Calculated properties

compound, symmetry, system, theory, remark, result
Ca3(PO4)2, R-3m, "Cl on O's site, site 18h at 0.16 0.84 0.57", r²SCAN with HSE06 band edges, -, (-/+) thermodynamic transition level above the valence band edge 4.85 eV; (-/+) thermodynamic transition level below the conduction band edge 2.63 eV
monoclinic HfO2, P21/c, Sn on Hf's site next to a vacancy of Hf, PBE0, the host may rearrange around Sn_Hf–v_Hf(-1); the host may rearrange around Sn_Hf–v_Hf(-2); Sn_Hf–v_Hf can rearrange into a lower defect, (2-/-) thermodynamic transition level above the valence band edge 2.39 eV
MoSeS (molybdenum sulfide selenide), P-3m1, point defect F_S, r²SCAN+rVV10 with HSE06 band edges, -, (0/+) thermodynamic transition level above the valence band edge 0.53 eV; (0/+) thermodynamic transition level below the conduction band edge 0.77 eV
Mg1 N2 Zr1, R-3m, point defect Er_Zr, HSE, 4f levels left out, (-/0) thermodynamic transition level above the valence band edge 0.00 eV; (-/0) thermodynamic transition level below the conduction band edge 2.04 eV
Ba3 Br1 In1 Se4, I4/mcm, point defect Vac_In, HSE, -, (+/3+) thermodynamic transition level above the valence band edge 0.59 eV; (+/3+) thermodynamic transition level below the conduction band edge 2.56 eV; (-/+) thermodynamic transition level above the valence band edge 1.29 eV; (-/+) thermodynamic transition level below the conduction band edge 1.86 eV; (3-/-) thermodynamic transition level above the valence band edge 1.65 eV; (3-/-) thermodynamic transition level below the conduction band edge 1.50 eV
In4Se3, Pnnm, "Br on Se's site, site 4g at 0.34 0.42 0", r²SCAN+rVV10 with HSE06 band edges, -, (0/+) thermodynamic transition level above the valence band edge 0.59 eV; (0/+) thermodynamic transition level below the conduction band edge 0.00 eV
Ba6 Nb4 O18 Sn1, R-3m, point defect Vac_Sn, HSE, further charges may be stable, (+/2+) thermodynamic transition level above the valence band edge 0.71 eV; (+/2+) thermodynamic transition level below the conduction band edge 4.05 eV; (4-/+) thermodynamic transition level above the valence band edge 1.29 eV; (4-/+) thermodynamic transition level below the conduction band edge 3.48 eV
CuZnGaSe3, Cm, Si on Ga's site, r²SCAN with HSE06 band edges, -, (0/+) thermodynamic transition level above the valence band edge 1.18 eV; (0/+) thermodynamic transition level below the conduction band edge 0.01 eV
Ag1 Cu2 P1 S4, I-42m, point defect Zn_Cu, HSE, -, (-/+) thermodynamic transition level above the valence band edge 1.96 eV; (-/+) thermodynamic transition level below the conduction band edge 0.57 eV
Mg3 N4 W1, Pmn2_1, point defect N_i, HSE, -, (3-/-) thermodynamic transition level above the valence band edge 4.15 eV; (3-/-) thermodynamic transition level below the conduction band edge 0.68 eV
CdBeS2, Pna21, "N on S's site, site 4a at 0.05 0.6 0.66", r²SCAN with HSE06 band edges, -, (0/+) thermodynamic transition level above the valence band edge 0.55 eV; (0/+) thermodynamic transition level below the conduction band edge 3.05 eV; (-/0) thermodynamic transition level above the valence band edge 0.70 eV; (-/0) thermodynamic transition level below the conduction band edge 2.90 eV
Ge1 O6 Te2, P2_1/c, point defect Pm_Te, HSE, further charges may be stable; 4f levels left out, (+/2+) thermodynamic transition level above the valence band edge 1.36 eV; (+/2+) thermodynamic transition level below the conduction band edge 4.02 eV; (-/+) thermodynamic transition level above the valence band edge 1.71 eV; (-/+) thermodynamic transition level below the conduction band edge 3.66 eV
triclinic ruthenium tetraphosphide, -, "point defect Se_P, atomic position 2i: 0.18, 0.16, 0.78", r²SCAN with HSE06 band edges, further charges may be stable, (0/+) thermodynamic transition level above the valence band edge 1.91 eV; (0/+) thermodynamic transition level below the conduction band edge 0.02 eV
Ba3ZnNb2O9 (barium zinc niobate), P-3m1, point defect Co_Zn, r²SCAN with HSE06 band edges, further charges may be stable, (-/0) thermodynamic transition level above the valence band edge 3.55 eV
α-zinc metaphosphate, -, "point defect Vac_O, 8f (0.15, 0.49, 0.46)", r²SCAN with HSE06 band edges, further charges may be stable, (0/2+) thermodynamic transition level above the valence band edge 3.04 eV; (0/2+) thermodynamic transition level below the conduction band edge 4.04 eV; (-/0) thermodynamic transition level above the valence band edge 5.49 eV; (-/0) thermodynamic transition level below the conduction band edge 1.59 eV; (2-/-) thermodynamic transition level above the valence band edge 5.79 eV; (2-/-) thermodynamic transition level below the conduction band edge 1.29 eV
palmierite-type strontium phosphate, -, "point defect C_O, crystallographic site 6c, frac. coords. [0, 0, 0.33]", HSE, further charges may be stable, (2-/-) thermodynamic transition level above the valence band edge 4.69 eV; (2-/-) thermodynamic transition level below the conduction band edge 2.75 eV
As1 Au1 Ge1, C2, point defect C_As, r²SCAN with HSE06 band edges, -, (-/0) thermodynamic transition level above the valence band edge 0.00 eV; (-/0) thermodynamic transition level below the conduction band edge 0.45 eV
BaAgSF, P4/nmm, Pm on Ag's site, DD-RSH-CAM, further charges may be stable; 4f levels left out, (+/2+) thermodynamic transition level above the valence band edge 2.86 eV; (+/2+) thermodynamic transition level below the conduction band edge 0.50 eV; (0/+) thermodynamic transition level above the valence band edge 2.92 eV; (0/+) thermodynamic transition level below the conduction band edge 0.43 eV
δ-strontium metasilicate, -, "point defect F_O, atomic position 2i: 0.13, 0.6, 0.06", HSE, -, (-/+) thermodynamic transition level above the valence band edge 5.07 eV; (-/+) thermodynamic transition level below the conduction band edge 1.12 eV
ordered Mg0.125Zn0.875Se, F-43m, "point defect F_Se, 16e (0.13, 0.13, 0.13)", HSE, -, (-/+) thermodynamic transition level above the valence band edge 2.20 eV; (-/+) thermodynamic transition level below the conduction band edge 0.29 eV
B3 Bi1 F12, P6_3/m, point defect H_i, DD-RSH-CAM, -, (-/+) thermodynamic transition level above the valence band edge 8.13 eV; (-/+) thermodynamic transition level below the conduction band edge 3.54 eV
ordered Ga0.5Al0.5P, R3m, point defect Si_Al, HSE, -, (0/+) thermodynamic transition level above the valence band edge 2.21 eV; (0/+) thermodynamic transition level below the conduction band edge 0.05 eV
Be1 Se4 Zn3, I-42m, "point defect Li_Zn, Wyck. 2a, frac. coords. 0 0 0", r²SCAN with HSE06 band edges, -, (-/0) thermodynamic transition level above the valence band edge 0.09 eV; (-/0) thermodynamic transition level below the conduction band edge 2.89 eV
pyrite-type tin dioxide, -, point defect C_O, DD-RSH-CAM, further charges may be stable, (0/+) thermodynamic transition level above the valence band edge 3.42 eV; (0/+) thermodynamic transition level below the conduction band edge 0.00 eV